Calculated properties

Formula & Symmetry & Method & Theoretical blueshift of the absorption onset from the bandgap [eV] & Direct-transition absorption onset at α = 10 × 10⁴ cm⁻¹ [eV] & Direct optical absorption coefficient α at λ = 589 nm [per μm] & Photovoltaic efficiency limit of a 0.5 μm film from direct optical transitions [%] \\
\hline
SrBiAlS4 & P2_1/m, No. 11 & r2SCAN+rVV10 shifted to the HSE06 gap & 0.13 & 3.04 & 0.00 & 7.5 \\
Sr2MgIrO6 & I4/m, No. 87 & r2SCAN shifted to the HSE06 gap & 0.56 & 2.29 & 1.0 & 16.0 \\
K2TaCl6 & I4/mmm & r2SCAN+rVV10 shifted to the HSE06 gap & 0.27 & 2.73 & 0.44 & 7.9 \\
TlMnSbS3 & P2_1/m, No. 11 & r2SCAN+rVV10 shifted to the HSE06 gap & 0.19 & 2.75 & 0.61 & 18.5 \\
YbHAt & P4/nmm, No. 129 & r2SCAN+rVV10 shifted to the HSE06 gap & 0.21 & 3.09 & 0.00 & 12.6 \\
Na3Ca2NbS6 & C2/m, No. 12 & r2SCAN shifted to the HSE06 gap & 0.26 & 2.33 & 0.15 & 16.9 \\
olivine Fe2GeS4 & - & r2SCAN shifted to the HSE06 gap & 0.12 & 2.62 & 0.10 & 17.8 \\
Ga2Te2S & Imm2, No. 44 & r2SCAN+rVV10 shifted to the HSE06 gap & 0.27 & 2.89 & 0.00 & 11.0 \\
CsK2RhO4 & I-42m, No. 121 & r2SCAN shifted to the HSE06 gap & 0.04 & 2.61 & 0.00 & 10.2 \\
chalcopyrite CdGeAs2 & I-42d & r2SCAN+rVV10 shifted to the HSE06 gap & 0.24 & 1.89 & 29 & 14.1 \\